Calculated properties

With BEEF-vdW, we obtain for the trigonal In$_3$Cu$_2$Co$_2$Sb$_3$ (11$\bar{2}$0) surface (space group P3m1) (slab thickness = 8.3 Å) a DOS near E$_F$ (about ±0.2 eV) of 0.588 states/eV per atom.
With r2SCAN meta-GGA, we obtain for hexagonal Hf$_4$Al$_3$ (space group P6/mmm) ((0001) plane strained biaxially by +4.5%, remaining dimensions unchanged) a DOS near E$_F$ (about ±0.2 eV) of 0.369 states/eV per atom, a total energy per atom referenced to zero strain of 69.36 meV/atom and an average in-plane stress (tensile positive) of 11.74 GPa.
With HSE06 hybrid DFT, we obtain for Nb3Ga4 (space group Immm) a DOS near E$_F$ (about ±0.2 eV) of 0.345 states/eV per atom.
With DFT (PBEsol), we obtain for rhombohedral Ga$_5$NAs$_4$ (space group R3m) a DOS near E$_F$ (about ±0.2 eV) of 0.073 states/eV per atom.
Calculations on hexagonal Ba$_2$PtCuSb$_2$ (space group P$\bar{6}$m2) with r2SCAN meta-GGA yield a DOS near E$_F$ (about ±0.2 eV) of 0.414 states/eV per atom.
Calculations on Ta2TiMoSi4 (space group Pmm2) (+0.5% uniaxial strain along [010]) with r2SCAN+SOC yield a DOS near E$_F$ (about ±0.2 eV) of 0.402 states/eV per atom, a total energy per atom referenced to zero strain of 0.261 meV/atom and an axial stress under uniaxial loading (tensile positive) of 1.031 GPa.
With MS1, we obtain for tetragonal ScHfAg$_4$ (space group P4/mmm) a DOS near E$_F$ (about ±0.2 eV) of 0.408 states/eV per atom.
With r2SCAN+SOC, we obtain for the rhombohedral MgSc$_2$Hf (11$\bar{2}$0) surface (space group R$\bar{3}$m) (slab thickness = 11.1 Å) a DOS near E$_F$ (about ±0.2 eV) of 1.225 states/eV per atom.
Calculations on tetragonal Ti$_2$Co$_3$Al (space group P4/mmm) ((001) plane strained biaxially by -2.25%, remaining dimensions unchanged) with TM yield a DOS near E$_F$ (about ±0.2 eV) of 0.490 states/eV per atom, an electron spin polarization in an energy window around E$_F$ of 67.04 % and a max. atomic spin moment m$_s$ of 0.998 Bohr magnetons.
Calculations on monoclinic CoTi$_2$Se$_4$ (space group C2/m) with DFT (PBEsol) yield a DOS near E$_F$ (about ±0.2 eV) of 0.596 states/eV per atom, an electron spin polarization in an energy window around E$_F$ of -15.03 % and a max. atomic spin moment m$_s$ of 0.405 Bohr magnetons.
Calculations on trigonal TaWS$_3$Se (space group P3m1) with revTPSS yield a DOS near E$_F$ (about ±0.2 eV) of 0.423 states/eV per atom.
Calculations on trigonal ReMo$_2$Se$_4$Te$_2$ (space group P3m1) with DFT-LDA yield a DOS near E$_F$ (about ±0.2 eV) of 0.408 states/eV per atom.
With HSE06 hybrid DFT, we obtain for cubic BaBiN$_3$ (space group Pm$\bar{3}$m) (lattice parameters set to BaBiO$_3$ values) a DOS near E$_F$ (about ±0.2 eV) of 0.889 states/eV per atom, an elastic stiffness constant C$_{11}$ of 217.1 GPa, an elastic stiffness constant C$_{12}$ of 36.91 GPa and an elastic stiffness constant C$_{44}$ of -20.84 GPa.
Calculations on monoclinic NbVB$_6$ (space group Cm) (lattice parameters set to MnVB$_6$ values) with HSE06 hybrid DFT yield a DOS near E$_F$ (about ±0.2 eV) of 0.111 states/eV per atom.
With r2SCAN meta-GGA, we obtain for tetragonal InGa$_2$PBi$_2$ (space group I$\bar{4}$m2) a DOS near E$_F$ (about ±0.2 eV) of 0.074 states/eV per atom.
Calculations on orthorhombic Pd$_3$Zn$_2$Al (space group Cmmm) (lattice parameters set to Cu$_3$Zn$_2$Al values) with SOGGA yield a DOS near E$_F$ (about ±0.2 eV) of 0.376 states/eV per atom.
Calculations on the tetragonal CoNi$_5$ (1 0 1) surface (space group P4/mmm) (slab thickness = 7.1 Å) with HSE06 hybrid DFT (remark: doubtful: the cells may be in different spin or electronic states, so their differences needn't come from the stated change) yield a DOS near E$_F$ (about ±0.2 eV) of 0.260 states/eV per atom, an electron spin polarization in an energy window around E$_F$ of -13.81 % and a max. atomic spin moment m$_s$ of 2.162 Bohr magnetons.
Calculations on cubic LaYInCd (space group F$\bar{4}$3m) with DFT (PBEsol) yield a DOS near E$_F$ (about ±0.2 eV) of 0.952 states/eV per atom, a ⟨v$_F$⟩ of 2.512 10⁵ m/s, a modulus of rigidity (Hill average) of 26.50 GPa, a polycrystalline Young's modulus (Hill) of 69.06 GPa, an elastic stiffness constant C$_{11}$ of 74.62 GPa and an elastic stiffness constant C$_{12}$ of 50.29 GPa.
With r2SCAN+rVV10, we obtain for rhombohedral GaBiO (space group R$\bar{3}$m) a DOS near E$_F$ (about ±0.2 eV) of 0.324 states/eV per atom.
Calculations on the Ti$_2$InN MAX phase (11$\bar{2}$0) surface (slab thickness = 7.6 Å) with DFT (PBEsol) yield a DOS near E$_F$ (about ±0.2 eV) of 0.652 states/eV per atom.
With HSE06 hybrid DFT, we obtain for Sc3HfN4 (space group Cmmm) (-2% uniaxial strain along [001]) a DOS near E$_F$ (about ±0.2 eV) of 0.113 states/eV per atom.
With LDA (VWN), we obtain for L12 PdCu3 (space group Pm-3m) (at 3 GPa) a DOS near E$_F$ (about ±0.2 eV) of 0.386 states/eV per atom and a ⟨v$_F$⟩ of 6.878 10⁵ m/s.
With revTPSS, we obtain for rhombohedral GST124 (space group R$\bar{3}$m) (under biaxial strain of +3% in the (0001) plane) a DOS near E$_F$ (about ±0.2 eV) of 0.460 states/eV per atom.
With MS-B86bl, we obtain for Cu2IrHg (space group P4/mmm) (on the lattice of Cu2IrZn) a DOS near E$_F$ (about ±0.2 eV) of 0.484 states/eV per atom and a ⟨v$_F$⟩ of 5.201 10⁵ m/s.
With r2SCAN meta-GGA, we obtain for CGeSi6 (space group R3m) a DOS near E$_F$ (about ±0.2 eV) of 0.044 states/eV per atom.
With TPSS, we obtain for cubic VRuFe$_4$ (space group F$\bar{4}$3m) (lattice parameters set to TaRuFe$_4$ values) (remark: doubtful) a DOS near E$_F$ (about ±0.2 eV) of 1.334 states/eV per atom, an electron spin polarization in an energy window around E$_F$ of -23.61 % and a max. atomic spin moment m$_s$ of 2.129 Bohr magnetons.
With AM05, we obtain for orthorhombic Ta$_3$W$_2$Mo$_3$ (space group Imm2) (under biaxial strain of +1% in the (010) plane) a DOS near E$_F$ (about ±0.2 eV) of 0.533 states/eV per atom.
With r2SCAN meta-GGA, we obtain for D022 niobium trialuminide (under biaxial strain of -1% in the (110) plane) a DOS near E$_F$ (about ±0.2 eV) of 0.144 states/eV per atom, a total energy per atom referenced to zero strain of 3.549 meV/atom and an average in-plane stress (tensile positive) of -3.690 GPa.
With SG4, we obtain for tetragonal CaYPt$_2$ (space group P4/mmm) a DOS near E$_F$ (about ±0.2 eV) of 0.422 states/eV per atom and a ⟨v$_F$⟩ of 7.009 10⁵ m/s.
Calculations on hexagonal Zr$_3$Ti$_3$Ge$_2$Si (space group P$\bar{6}$2m) with OFR2 yield a DOS near E$_F$ (about ±0.2 eV) of 0.602 states/eV per atom.
Calculations on tetragonal CdSn$_3$ (space group I4/mmm) (lattice parameters set to InSn$_3$ values) with HSE06 hybrid DFT (remark: doubtful) yield a DOS near E$_F$ (about ±0.2 eV) of 0.559 states/eV per atom and a ⟨v$_F$⟩ of 9.822 10⁵ m/s.
With DFT (PBEsol), we obtain for hexagonal MgSn$_5$ (space group P$\bar{6}$2m) (+0.75% [0001] uniaxial strain) a DOS near E$_F$ (about ±0.2 eV) of 0.497 states/eV per atom, a total energy per atom referenced to zero strain of 0.401 meV/atom and an axial stress under uniaxial loading (tensile positive) of 0.576 GPa.